DFT-LDA gives NaH2I (space group P21/m) a conventional cell volume (8 atoms) of 168.7 Å³. MS2 gives hcp zinc (space group P63/mmc) a conventional cell volume (2 atoms) of 28.04 Å³. MACE-MPA-0 (machine-learned potential) gives ZrNbO4 (space group R-3m) a conventional cell volume (hexagonal axes) of 197.9 Å³ and a number of atoms in the cell of 18. PET-OMat-S (machine-learned potential) gives silver antimony telluride (space group R3m) a conventional cell volume (hexagonal axes, Z = 3) of 445.1 Å³. r²SCAN+U predicts that Sr3Mn2ZrO9 (space group P-3m1) has a conventional cell volume (Z = 1) of 178.9 Å³ and a volume per atom of 11.93 Å³. MACE-MPA-0 (machine-learned potential) predicts that Ag5CuSn2 (space group Pmm2) has a conventional cell volume (Z = 1) of 149.1 Å³. DFT (PBEsol) gives K2NbCl2Br4 (space group C2/m) a conventional cell volume (18 atoms) of 520.8 Å³ and a volume per atom of 28.93 Å³. r2SCAN meta-GGA predicts that CoIr3Ni (space group Cm) has a conventional cell volume (10 atoms) of 129.3 Å³.